compound & symmetry & functional & plasma frequency [eV] & square root of the mean-square Fermi velocity [×10⁵ m/s] & bulk resistivity × electron mean free path [×10⁻¹⁶ Ω m²] & lowest free-carrier plasma energy [eV] & Drude plasma energy (maximum over directions) [eV] & best-axis ρλ [×10⁻¹⁶ Ω m²] \\
\hline
Ir$_5$Ta$_4$ & I4/mmm & r2SCAN meta-GGA & 3.28 & 3.21 & 16.2 & 2.73 & 4.15 & 10.6 \\
Hf$_3$Mo$_2$Pt & P$\bar{3}$m1 & r2SCAN meta-GGA & 4.46 & 4.37 & 11.9 & 4.11 & 4.62 & 11.1 \\